Computed values

Within TPSSh, LiFeHf2O6 (R3) is found to have a net spin moment of 0.50 μB per atom.

Within r2SCAN, CoSn4 (P4/mmm) is found to have a net spin moment of 0.00 μB per atom.

Within r2SCAN+rVV10, triclinic Tl<sub>2</sub>SiTe<sub>3</sub> (P-1, #2) is found to have a net spin moment of 0.00 μB per atom.

Cs4CdSbAs (R3m) was studied in r2SCAN, where its net spin moment equals 0.00 μB per atom.

cubic Nb<sub>3</sub>Co<sub>2</sub>Si (Fd-3m, #227) was studied in r2SCAN, where its net spin moment equals 0.40 μB per atom.

Within r2SCAN, monoclinic Sr<sub>4</sub>BiO<sub>7</sub> (P2<sub>1</sub>, #4) is found to have a net spin moment of 0.08 μB per atom.

orthorhombic Ti<sub>4</sub>Fe<sub>2</sub>As<sub>3</sub> (Amm2, #38) was studied in r2SCAN, where its net spin moment equals 0.00 μB per atom.

Within r2SCAN, Ti2V2C3 (R-3m) is found to have a net spin moment of 0.00 μB per atom.

As measured, unstrained USSe (PbCl2 type, Pnma) has a saturation moment per atom of 0.333 μB. orthorhombic USSe (Pnma, #62) (under uniaxial strain of +1% in the [100] direction) was studied in MVS (remark: doubtful: the cells may be in different spin or electronic states, so their differences needn't come from the stated change), where its net spin moment equals 0.67 μB per atom.

Within r2SCAN+U+rVV10, trigonal Fe<sub>2</sub>PdBr<sub>6</sub>Cl<sub>2</sub> (P-3, #147) is found to have a net spin moment of 0.73 μB per atom.

rhombohedral Eu<sub>2</sub>PBr (R-3m, #166) was studied in PBEsol, where its net spin moment equals 3.47 μB per atom.

Within r2SCAN, cubic HfTaIr<sub>6</sub> (Fm-3m, #225) is found to have a net spin moment of 0.00 μB per atom.